Computed values

1L-PbI2/1L-MoTe2 / r2SCAN+rVV10 / binding energy: 11.54 meV/Å² / spacing: 3.87 Å / interface dipole: -0.03 eV
FePt2 (I4/mmm) / r2SCAN / highest mode slope: 2.4 cm-1/GPa / highest mode Gruneisen parameter: 2.14 / least Gruneisen parameter of modes from 50 cm-1: 2.14 / bulk modulus: 233 GPa
Ni6SnSb (P4/mmm) / r2SCAN / formation energy: -0.12 eV per atom
ordered Hg0.5Zn0.5S (R3m) / r2SCAN with the gap of HSE06, with independent particles / highest principal refractive index at 1550 nm: 2.65
V12IrGa3 (Pmmm) / r2SCAN / electrons per atom (filled shells, V 3d): 4.0 / band centre from the Fermi level (filled shells, V 3d): -1.57 eV / electrons per atom (filled shells, Ir 5d): 7.8 / band centre from the Fermi level (filled shells, Ir 5d): -4.07 eV / electrons per atom (filled shells, Ga 4s): 1.2 / band centre from the Fermi level (filled shells, Ga 4s): -7.32 eV
PrTeCl (P4/nmm) / PBEsol+D3(BJ) / largest spin moment on one atom: 2.324 μB
Y2Ag5 (Ibam) / r2SCAN / states at the Fermi level: 0.65 per eV per atom
RhSi4As4 (P1) / r2SCAN (remark: metallic, and in good metals electrons carry most of the heat) / bulk over shear modulus: 2.08 / longitudinal sound speed: 5.49 km/s / transverse sound speed: 2.97 km/s / mean sound speed: 3.31 km/s / Debye temperature: 369 K / minimum lattice thermal conductivity: 0.89 W/(m K)